First-principles data

We ran r²SCAN + spin-orbit coupling on monoclinic radium nickel sulfide RaNi₂S₄ (space group P2₁/m) and found that its VB spin splitting is 0.00 meV, its α (VB spin splitting) is 0.00 eV Å, its CB spin splitting is 0.00 meV and its coefficient α of the linear-in-k spin splitting in the conduction band is 0.00 eV Å.
We ran r²SCAN+U on columbite CoNb₂O₆ and found that its opposite-spin valence band edge below the VBM is 0.27 eV and its E_CBM(opposite spin) − E_CBM is 0.23 eV.